Simulation summary

crystal & symmetry & system & method & result \\
\hline
Pd$_3$Au$_2$In$_8$ & Cmmm, #65 & - & DFT-r2SCAN & Pd 4d PDOS at E$_F$ (states/eV/Pd atom) 0.19; Au 5d PDOS at E$_F$ (states/eV/Au atom) 0.076; In 5s PDOS at E$_F$ (states/eV/In atom) 0.093; In 5p PDOS at E$_F$ (states/eV/In atom) 0.30 \\
Lu2B3C & Imm2 & - & DFT-PBEsol & bulk modulus B$_0$ 207 GPa \\
Sb$_4$As$_3$ & R$\bar{3}$m, #166 & - & r2SCAN+rVV10 & Im ε$_{inter}$ at ħω = 0.5 eV 58; Im ε$_{inter}$ at ħω = 0.75 eV 51; Im ε$_{inter}$ at ħω = 1 eV 49; Im ε$_{inter}$ at ħω = 1.25 eV 47; Im ε$_{inter}$ at ħω = 1.5 eV 42; Im ε$_{inter}$ at ħω = 2 eV 37 \\
ZnHgS2 & P3m1 & on the lattice of ZnHgSe2 & PBE0 & calculated minimum direct band gap 1.578 eV \\
AgSn$_2$ & I4/mmm, #139 & - & DFT-r2SCAN & calculated energy gap including spin-orbit interaction 0.00 eV \\
La5Au2Ga & I4/mcm & - & DFT-r2SCAN & ρλ along the worst axis 26.2 ×10⁻¹⁶ Ω m²; degree of transport spin polarisation -3 % \\
MoRhPd & I4mm, #107 & - & DFT-r2SCAN & width of the photon-energy range with hyperbolic dispersion 0.00 eV; average interband ε₂ between 800 and 2500 nm 73 \\
BaCu$_2$BP & I4mm, #107 & - & DFT-PBEsol & softest optical mode frequency at q = 0 (negative if unstable) 93.04 cm-1; e-ph resistivity at 300 K (I ∥ ab) 30.36 μΩ·cm; 300 K lattice-scattering resistivity along c 83.86 μΩ·cm; electron-phonon coupling constant λ 0.538; electron mean free path at 300 K 4.138 nm \\